[r2SCAN] Sr3Fe2RuO9 (P-3m1), (0001) surface, top layer Fe, then SrO3 and, on the other side, top layer SrO3, then Ru: surface energy γ̄ (mean of top and bottom surfaces) = 1.48 J/m², half the trace of the mean surface stress tensor (tensile positive) = -1.4 N/m
[r2SCAN] cubic SrRuO3, (210) surface, top layer SrO, then RuO2 and, on the other side, top layer RuO2, then SrO: surface energy γ̄ (mean of top and bottom surfaces) = 1.33 J/m², half the trace of the mean surface stress tensor (tensile positive) = -0.2 N/m
[r2SCAN+rVV10] Sb16Se3 (R-3m), (10-14) surface, top layer Sb, then Sb, Sb, Se and Sb and, on the other side, top layer Se, then Sb: surface energy γ̄ (mean of top and bottom surfaces) = 0.50 J/m², half the trace of the mean surface stress tensor (tensile positive) = 0.8 N/m
[r2SCAN] Ba6Mg7F26 (Immm), (011) surface, ending in BaF2 over F, BaF2 and Mg and, on the other side, ending in F over Mg: surface energy γ̄ (mean of top and bottom surfaces) = 0.77 J/m², height of occupied surface states above the valence-band maximum (VBM) = 0.57 eV, half the trace of the mean surface stress tensor (tensile positive) = -0.3 N/m